Computed values

Within MACE-MPA-0 (machine-learned potential), InAl$_{4}$PSb$_{4}$ [I$\bar{4}$] is found to have a ΔH$_{f}$ of -0.21 eV/atom. Within r2SCAN+rVV10, amorphous Zr$_{0.65}$Ba$_{0.19}$Ti$_{0.16}$O$_{1.81}$ (remark: a learned potential made the glass; this method failed its lab check; its conductivities tend to be low) is found to have an Allen-Feldman thermal conductivity at 300 K of 0.823 W/(m K) and an α(300 K) of 0.357 mm²/s.